C₁₂H₂₄MgO₂ (No. 2) by r2SCAN+rVV10 → formation energy -0.20 eV/atom
C₈HF₇N₂ (No. 145) by r2SCAN+rVV10 → formation energy -0.78 eV/atom
CoPtCuGa (F-43m) by r²SCAN → formation energy -0.28 eV/atom
Nb2WMo3 (Cmm2) by PET-OMAD-S (machine-learned potential) → formation energy -0.02 eV/atom
U₂Ru₂Ga (No. 127) by r²SCAN (remark: doubtful: it includes the strain energy of another functional's geometry) → formation energy -0.30 eV/atom
NaAgSiS3 (C2221) by r2SCAN+rVV10 → formation energy -0.81 eV/atom
ZrTiNbSb (No. 139) by WC (remark: doubtful: it includes the strain energy of another functional's geometry) → formation energy -0.35 eV/atom
trigonal dilithium hexafluorozirconate by HSE → formation energy -3.58 eV/atom